Simulation summary

[r²SCAN+rVV10] CaGeSe₂ in Pm: conduction-band effective mass = 0.31 mₑ
[N12] K₆OTe₂ in Fm3̄m: conduction-band effective mass = 0.27 mₑ
[r²SCAN+D3(BJ)] C2H18CdN2O12S2 in P-1, +1.6% biaxial strain in the (001) plane, other dimensions held: conduction-band effective mass = 0.83 mₑ
[PBEsol] Fr2AsOCl4F in I4mm (remark: doubtful: two programs disagree under PBEsol): conduction-band effective mass = 0.82 mₑ
[PBEsol] Ba2Sc2O5 in P4/mmm: conduction-band effective mass = 0.71 mₑ
[r²SCAN] In3Ga4P6As in R3m, +1% biaxial strain in the (0001) plane: conduction-band effective mass = 0.10 mₑ
[TASK] Zn₂Pb₂CdSe₅ in R3m: conduction-band effective mass = 0.73 mₑ
[rSCAN] MnNaKH₆ in F4̄3m: conduction-band effective mass = 1.93 mₑ
[r²SCAN+U] SrGe₂VO₇ in C2: conduction-band effective mass = 9.50 mₑ
[r²SCAN] alpha-AgSO4 in C2/c: conduction-band effective mass = 3.30 mₑ
[r²SCAN+rVV10] C₂₄H₁₆HgMn₂N₄S₆Sb₂ in P1̄: conduction-band effective mass = 5.80 mₑ
[r²SCAN+rVV10] Ba2MnTe2F2 in P-4m2: conduction-band effective mass = 0.88 mₑ
[HLE17] CFN in Pmmn: conduction-band effective mass = 0.88 mₑ
[r²SCAN] Ca3SeO6 in R-3 (remark: doubtful): conduction-band effective mass = 0.70 mₑ
[r²SCAN+rVV10] NpCs₂I₂Br₄ in I4/mmm: conduction-band effective mass = 5.00 mₑ
[r²SCAN+U+rVV10] MnFr₂Br₄ in P2₁/m: conduction-band effective mass = 0.36 mₑ
[r²SCAN] CaMgIn4S8 in R3m: conduction-band effective mass = 0.16 mₑ
[r²SCAN] ScPrTeO₆ in P3̄1c: conduction-band effective mass = 0.98 mₑ
[r²SCAN+D4] LuBiO4 in C2/c: conduction-band effective mass = 0.29 mₑ
[r²SCAN+rVV10] WO₉S₂ in P2₁/c: conduction-band effective mass = 13.00 mₑ
[r²SCAN+rVV10] C₁₃H₁₁FeNO in P1̄: conduction-band effective mass = 8.90 mₑ
[r²SCAN+rVV10] C4H14O8P2Zn in C2/c: conduction-band effective mass = 1.10 mₑ
[r²SCAN+rVV10] Tm₁₁Cs₃Te₁₈ in C2/m: conduction-band effective mass = 0.48 mₑ
[r²SCAN+rVV10] grumiplucite (HgBi₂S₄): conduction-band effective mass = 0.29 mₑ
[r²SCAN+rVV10] HgC₁₂N₆H₈Cl₂ in P1̄: conduction-band effective mass = 3.20 mₑ
[PBEsol] Pb₂Cs₂AsP in R3m, periodic 2/2 multilayer: conduction-band effective mass = 0.48 mₑ
[PBEsol] Ba2InGa3O8 in R-3m: conduction-band effective mass = 0.28 mₑ
[r²SCAN] AuBa₂P in R3m: conduction-band effective mass = 0.44 mₑ
[r²SCAN] HfZrO4 in Pm (remark: doubtful): conduction-band effective mass = 1.19 mₑ
[r²SCAN+rVV10] ThCe₃Rb₃Se₈ in R3̄m: conduction-band effective mass = 17.00 mₑ
[r²SCAN] FrAgF4 in Immm: conduction-band effective mass = 3.40 mₑ
[r²SCAN] CsCO in I4/mmm: conduction-band effective mass = 0.56 mₑ